compound, symmetry, theory, result
cubic Laves phase HoRh₂, -, DFT (PBE), volume of the unit cell 425.3 Å³; number of atoms in the cell 24; volume per atom 17.72 Å³
tetragonal Ca1 Co2 P1 Si1, No. 107, optB88-vdW, volume of the unit cell (10 atoms) 146.1 Å³
orthorhombic Al1 Cu1 Hf1 Ir1, No. 44, HSE06 hybrid DFT, volume of the unit cell 123.0 Å³; number of formula units Z 2; volume per atom 15.37 Å³
L21 CrNi₂Al, -, SevenNet-0 (machine-learned potential), volume of the unit cell 193.6 Å³; number of atoms in the cell 16
rhombohedral Ge3 O14 Pb1 Y4, No. 166, r2SCAN meta-GGA, "volume of the unit cell (hexagonal axes, 66 atoms) 774.8 Å³; volume per atom 11.74 Å³"
monoclinic B1 Li1 O6 Si2, No. 5, r2SCAN meta-GGA, volume of the unit cell (Z = 4) 429.6 Å³
NaLiTe6, P3m1, r²SCAN+rVV10, volume of the unit cell (24 atoms) 702.2 Å³
orthorhombic RbHSe·H₂O, No. 36, r²SCAN+rVV10, volume of the unit cell 416.6 Å³; number of atoms in the cell 24; volume per atom 17.36 Å³